DFT results

Nd$_2$TeS$_2$ in P$\bar{3}$m1; r2SCAN+rVV10 (remark: 4f levels left out); convex hull distance ΔE$_{hull}$: 2 meV atom⁻¹; crystal density: 5.55 g/cm³; SOC-corrected formation energy: -2.181 eV atom⁻¹
Cd$_2$Mn$_2$O$_7$ in P$\bar{1}$; r2SCAN+U; convex hull distance ΔE$_{hull}$: 164 meV atom⁻¹; crystal density: 5.42 g/cm³